First-principles data

Crystal	Space group	Theory	Remark	Total magnetic moment [μB/formula unit]
monoclinic KTl<sub>2</sub>PuBr<sub>6</sub> (potassium thallium plutonium bromide)	P2<sub>1</sub>/c	r2SCAN+U	-	5.0
tetragonal Re<sub>2</sub>Si<sub>3</sub> (rhenium silicide)	I4/mmm	vdW-DF-cx	-	0.00
tetragonal Tl<sub>5</sub>IBr<sub>8</sub>	I-4	r2SCAN+rVV10	-	0.00
MgGeBi2	P3m1	r2SCAN+rVV10	-	0.00
cubic WAl<sub>6</sub>Ge (tungsten aluminum germanide)	Pm-3	r2SCAN	-	0.00
tetragonal ScFeCo<sub>2</sub>C (scandium iron cobalt carbide)	P4/mmm	SOGGA	other calculations of this phase find no net moment	0.99
tetragonal K<sub>2</sub>CuNiF<sub>6</sub> (potassium copper nickel fluoride)	P4mm	r2SCAN	-	0.01
tetragonal NpFeCoP<sub>2</sub> (neptunium iron cobalt phosphide)	I-4m2	r2SCAN	-	0.00
hexagonal Mn<sub>6</sub>BSiGe	P-6	SOGGA	another spin order may be lower	7.16
orthorhombic TiRh<sub>2</sub>Pd<sub>2</sub> intermetallic	Cmmm	r2SCAN	-	0.00
tetragonal Ag<sub>2</sub>BeSiS<sub>4</sub>	I-4	r2SCANh	-	0.00
monoclinic MnS<sub>6</sub>F<sub>2</sub>	C2/m	r2SCAN+D3(BJ)	not the ground state	5.00
tetragonal TiGePo	P4/nmm	r2SCAN+rVV10	-	0.00
tetragonal NaLi<sub>2</sub>TaTe<sub>4</sub> (sodium lithium tantalum telluride)	P-42m	r2SCAN+rVV10	-	0.00
tetragonal ZnTi<sub>4</sub>N<sub>5</sub> (zinc titanium nitride)	I4/m	r2SCAN	-	0.00
tetragonal Cs<sub>2</sub>(AsF<sub>6</sub>)F	P4/nmm	r2SCAN	-	0.00